First-principles data

Crystal, Space group, Case, Theory, Remark, ΘD (elastic) [K]
VMo intermetallic, No. 129, 2/2 SL, DFT (PBEsol), -, 441.3
Sc2LaNi intermetallic, No. 99, -, DFT (PBEsol), -, 229.0
barium gadolinium telluride BaGd2Te3, No. 12, -, PET-OMat-S (machine-learned potential), -, 181.0
B3AlP3As, No. 38, -, SevenNet-0 (machine-learned potential), -, 459.0
Zr2TaRh intermetallic, No. 123, -, hybrid DFT (HSE06), -, 311.6
Zn3CdS3Se, No. 156, -, DFT (PBEsol), -, 289.1
strontium lanthanum oxide SrLa2O4, No. 12, -, rVV10, -, 184.9
Sr2Zn3 intermetallic, No. 64, -, DFT (PBEsol), -, 210.4
francium cesium rubidium hydride Fr2Cs3RbH6, No. 8, -, DFT (PBEsol), -, 141.2
PbGe5Si2, No. 25, -, DFT (PBEsol), -, 315.7
Ba2HgSOBr2, Cm, -, SevenNet-0 (machine-learned potential), -, 144.3
tantalum vanadium carbide TaV2C2, No. 71, -, DFT (PBEsol), -, 574.2
Al5InP4Sb2, No. 156, -, DFT (PBEsol), -, 339.1
Nb2VMo, P4/mmm, -, DFT (r2SCAN), -, 250.4
TaNbRu2 intermetallic, No. 123, -, DFT (PBEsol), -, 353.2
magnesium cadmium beryllium sulfide MgCdBe2S4, No. 156, -, DFT (r2SCAN), -, 361.8
potassium lutetium niobium oxide KLu2NbO6, No. 12, -, DFT (PBEsol), -, 354.1
NaBaAgSnS4, I-4, -, DFT (PBEsol), -, 212.4
Cr3Au5 intermetallic, No. 65, -, PET-OMat-S (machine-learned potential), not the ground state, 211.4
Al5PAs2Sb2, No. 119, same cell size and shape as Ga5PAs2Sb2, DFT (PBEsol), -, 347.8
calcium nickel nitride CaNiN, No. 123, -, DFT (PBEsol), -, 505.5